Simulation summary

We ran r²SCAN+rVV10 on Ca2ZnBiSb [Pmmn] and found that its n(Sb 5s) per atom summed over filled states is 1.8, its antimony 5s band centre (filled states only, valence band top at zero) is -9.40 eV, its n(Sb 5p) per atom summed over filled states is 4.8 and its antimony 5p band centre (filled states only, valence band top at zero) is -2.23 eV.